DFT results

## MnC₁₂N₄H₈Se₂Cl₂ (space group P1̄, triclinic)
r2SCAN+rVV10 shifted to the HSE06 gap results
calculated absorption onset relative to the band gap: 0.01 eV
threshold energy for direct absorption of 10 per micrometer: 3.57 eV
direct absorption coefficient at 589 nm: 0.00 per μm
photovoltaic efficiency limit of a 0.5 μm film from direct optical transitions: 6.4 %